DFT results

Crystal & Space group & Functional & Elastic constant (C11) [GPa] & Elastic constant (C12) [GPa] & Elastic constant (C13) [GPa] & Elastic constant (C33) [GPa] & Elastic constant (C44) [GPa] & Elastic constant (C14) [GPa] \\
\hline
Co3Zn2Ge2 & R-3m & r²SCAN & 283 & 131 & 80.2 & 234 & 60.0 & 7.5 \\